Calculated properties

r²SCAN gives Er2ZrS5 (Pnma) a volume of the unit cell of 639.7 Å³ and a number of atoms in the cell of 32.
B3LYP predicts that tetragonal sodium tetrahydroborate (P4_2/nmc) has a cell volume V (Z = 2) of 112.9 Å³.
MACE-MPA-0 (machine-learned potential) predicts that ErBi2O4Cl (P4/mmm) has a volume of the unit cell of 136.7 Å³ and a number of formula units Z of 1.
HSE06 gives Ni4Co8PdPt3 (P3m1) a unit-cell volume (Z = 1) of 206.7 Å³ and a volume per atom of 12.92 Å³.
r²SCAN gives Sr2HfAlO6 (Fm-3m) a unit cell volume of 494.0 Å³ and a number of atoms in the cell of 40.
r²SCAN+rVV10 predicts that K3AsSe4 (Pnma) has a volume of the conventional unit cell of 994.9 Å³, a number of atoms in the cell of 32 and a volume per atom of 31.09 Å³.
HSE06 predicts that VTiSi2C4 (P3m1) has a volume of the conventional unit cell (8 atoms) of 89.31 Å³ and a volume per atom of 11.16 Å³.
r²SCAN predicts that VW (Imma) has a unit cell volume of 116.5 Å³, a number of atoms in the cell of 8 and a volume per atom of 14.56 Å³.